Computed values

crystal; space group; method; remark; result
Zr16Co2As17; P-3m1; r2SCAN meta-GGA; the magnetic order is undecided; magnetic moment 1.63 μB/formula unit
Na4AsI; I4_1/amd; r2SCAN meta-GGA; -; total magnetic moment 0.00 μB/formula unit
CrAu5; Pm; r2SCAN meta-GGA; -; magnetic moment per formula unit 0.00 μB
Rb2BiTaO6; Fm-3m; r2SCAN meta-GGA; -; total magnetic moment 0.00 μB per formula unit
CoPt3Ni2Cu2Al8; I4mm; GAM; another spin order may be lower; magnetic moment 1.05 μB/formula unit
Ni3N; P6_322; r2SCAN meta-GGA; -; total spin moment per formula unit 0.00 μB
GdMg8Ag; P21/m; r2SCAN meta-GGA; the magnetic order is undecided; total spin moment per formula unit 0.00 μB
VW4MnZn6Al12; Pm; r²SCAN+rVV10; -; magnetic moment 0.00 μB/formula unit
Zn5Ni24RuO30; C2/m; r²SCAN+U; -; magnetic moment 0.00 μB per formula unit
KTl(CN)4; I4_1/a; r²SCAN+rVV10; -; total spin moment 0.00 μB per formula unit
Ca3AsP; P2_1/c; r²SCAN+rVV10; -; total magnetic moment per formula unit 0.00 μB
BaY2S4; Cmcm; r²SCAN+rVV10; -; net magnetic moment 0.00 μB/formula unit
Al2W2TeO12; Cmm2; r2SCAN meta-GGA; -; total spin moment per formula unit 0.00 μB
In6As2Se5S; Pmm2; r²SCAN+rVV10; -; total spin moment 0.00 μB per formula unit
B-Ta2O5; -; HSE06 hybrid DFT; -; total magnetic moment 0.00 μB/formula unit
Sr9Bi2Te6; Cmc2_1; r²SCAN+rVV10; -; magnetic moment per formula unit 0.00 μB
RbMnNiF6; Imma; r2SCAN meta-GGA; another spin order may be lower; net magnetic moment 2.00 μB per formula unit
LaFe2AlO6; P4/mmm; HSEsol; another spin order may be lower; net magnetic moment 8.66 μB/formula unit
Ag2CuRu; I-4m2; HSE06 hybrid DFT; another spin order may be lower; net magnetic moment 2.10 μB per formula unit
Li3SbO3; R-3; r2SCAN meta-GGA; -; net magnetic moment 0.00 μB/formula unit
AuNiF6; P3; HISS; another spin order may be lower; total spin moment 1.67 μB/formula unit
KRbCrH5; Pmmm; HSE06 hybrid DFT; not the ground state; magnetic moment 3.00 μB/formula unit
LiCo2GeO5; P-1; r²SCAN+U; -; net magnetic moment 0.00 μB per formula unit
SrAu2SnS4; I222; HSE06 hybrid DFT; -; total spin moment 0.00 μB per formula unit
Fe5Ti3O12; P1; r²SCAN+U; -; total magnetic moment per formula unit 12.0 μB
CrTa11N12; P-62m; r2SCAN meta-GGA; -; net magnetic moment 0.00 μB per formula unit
La2PtCu3; Fmmm; r2SCAN meta-GGA; -; total magnetic moment 0.00 μB/formula unit
Ba4Zr3TiO12; P4/mmm; HSE06 hybrid DFT; -; total magnetic moment 0.00 μB/formula unit
BiW2Se3SBr2Cl; C2; HSEsol; -; net moment per formula unit 0.00 μB
WFe2; Fd-3m; HSE06 hybrid DFT; -; net moment per formula unit 6.07 μB
Pb2GaNbO6; R3; r2SCAN meta-GGA; -; total spin moment 0.00 μB/formula unit
Ge3As2Te6; R-3m; r²SCAN+rVV10; -; net moment per formula unit 0.00 μB